[r2SCAN+U] Ca₂CoNpO₆ in P2₁/c: conduction-band effective mass 15° off the bc-plane normal = 7.1 m0, m_e* at 15° from c = 10 m0, electron effective mass along b = 11 m0
[r2SCAN+rVV10] Sc₂GeI₂ in R3̄m: ΔE_hull = 0.0 meV atom⁻¹, cohesive energy per atom = 4.34 eV atom⁻¹, ρ = 4.90 g/cm3, E_form (SOC) = -1.246 eV atom⁻¹
[r2SCAN+rVV10] Cd₄Te₃Se in P4̄3m: specific heat capacity at 300 K = 0.214 J g⁻¹ K⁻¹
[r2SCAN] Ca₄Dy₂NiAl₂O₁₁ in Immm: ρ = 5.57 g/cm3, decomposition energy (negative if stable) = 30 meV atom⁻¹
[r2SCAN+rVV10] CeCdI₆ in P3̄1m: volume = 41.4 A^3/atom
[rVV10] HfSSe in P3m1, 4 GPa: volume = 22.3 A^3/atom
[PBEsol] CrHfCN in I4̄m2, m/n superlattice, m = 1, n = 1: Debye temperature from elastic constants = 607.7 K
[r2SCAN] BaNi₃P₃ in Pm3̄n: CIELAB lightness L* = 85, a* = 2, b* (CIELAB color) = 9, chroma in the CIE L*a*b* colour space = 9
[r2SCAN] Sc2Rh3Zn2 in C2/m (remark: metallic, and in good metals electrons carry most of the heat): B/G = 2.58, longitudinal wave speed c_L = 4.91 km/s, transverse elastic wave velocity v_t = 2.48 km/s, Debye sound velocity v_D = 2.78 km/s, Debye characteristic temperature = 331 K, minimum lattice thermal conductivity = 0.88 W/(m K)
[r2SCAN] D019 TiCo₃: calculated VBM–CBM gap = 0.00 eV
[r2SCAN] Zr₅Nb in Cmmm: single-crystal elastic constant C44 = 31.3 GPa, single-crystal elastic constant C55 = 33.4 GPa, single-crystal elastic constant C66 = 14.7 GPa
[r2SCAN with HSE06 band edges] Zn₂SnSiAs₄ in I4̄, vacancy on the silicon sublattice (V_Si): number of unpaired electrons (q = 0) = 0.00, number of unpaired electrons (q = -2) = 0.00, number of unpaired electrons (q = -3) = 1
[r2SCAN+rVV10+SOC] SrPb₂F₆ in Immm, (001)-oriented surface, 12.4 Å slab: conduction band minimum below the vacuum level = 2.31 eV
[r2SCAN] KNpV₂O₈ in C2/m: local magnetic moment on Np = 1.77 μB
[r2SCAN] Zr₂Se₃ in C2/m: majority-minus-minority spin polarisation of the current = 0.00 %, smallest unscreened plasma frequency for any polarisation direction = 2.84 eV, maximum plasma frequency over all directions = 4.02 eV, resistivity scaling figure of merit ρ_0 × λ = 19.3 10⁻¹⁶ Ω m², resistivity–mean free path product along the most favorable axis = 16.8 10⁻¹⁶ Ω m², ρ × λ (worst-case axis) = 26.7 10⁻¹⁶ Ω m²
[r2SCAN + SOC] C11H9CuIN3O in P-1, electrons (remark: The undoped crystal's own electrons and holes change the coefficient by 10 μV/K or more up to 10¹⁸ per cm³ at 900 K, and the second set's often at heavier doping and lower temperature too. Those values hang on the gap, and on giving electrons and holes the same relaxation time. r2SCAN usually makes a gap too narrow. HSE06 gives these bands a gap of 2.62 eV): Seebeck coefficient at 600 K and a carrier concentration of 1e+18 cm⁻³ = -702 μV/K, Seebeck coefficient at 600 K and a carrier concentration of 1e+19 cm⁻³ = -504 μV/K, Seebeck coefficient at 600 K and a carrier concentration of 1e+20 cm⁻³ = -305 μV/K, Seebeck coefficient at 600 K and a carrier concentration of 1e+21 cm⁻³ = -105 μV/K